First-principles data

With r2SCAN, we obtain for ScHf2N2 [Immm] a shear modulus G of 113 GPa and a Young's modulus of 281 GPa.
Calculations on Bi₂Cu₂Al₂S₃Cl₈ [P6₃/m] with r²SCAN+rVV10 yield a shear modulus G of 12.7 GPa, a Young's modulus of 33.0 GPa, a Poisson's ratio (μ) of 0.30, a D_calc of 3.86 g cm⁻³, a bulk modulus of elasticity of 23.8 GPa and a universal anisotropic index of 1.5.
With r2SCAN, we obtain for LaMn₂N₂ [P-3m1] a shear modulus G of 80 GPa and a Young's modulus of 200 GPa.
Calculations on BaSrCrRuO₆ [P6₃mc] with r2SCAN yield a shear modulus G of 65 GPa and a Young's modulus of 165 GPa.
Calculations on BaSiO₃ [C2/c] with r2SCAN yield a shear modulus G of 33.6 GPa, a Young's modulus of 86.8 GPa, a Poisson's ratio (μ) of 0.29, a D_calc of 4.14 g cm⁻³, a bulk modulus of elasticity of 66.9 GPa and a universal anisotropic index of 0.36. When BaSiO3 (monoclinic) is measured, the density is 4.4 g/cm³.
Calculations on TaW3 [Fm-3m] with r2SCAN yield a shear modulus G of 128 GPa and a Young's modulus of 335 GPa.
With r²SCAN+rVV10, we obtain for spinel CdAl₂S₄ a shear modulus G of 36 GPa and a Young's modulus of 95 GPa.
Calculations on Sr2Ga3Ge [Pmm2] with r2SCAN yield a shear modulus G of 43.2 GPa, a Young's modulus of 101 GPa, a Poisson's ratio (μ) of 0.17, a D_calc of 5.02 g cm⁻³, a bulk modulus of elasticity of 49.1 GPa and a universal anisotropic index of 0.40.